Computed values

crystal  theory  remark  energy to give off O2 [eV per molecule]
double perovskite Ca₂FeIrO₆  r2SCAN  the crystal is unstable  1.86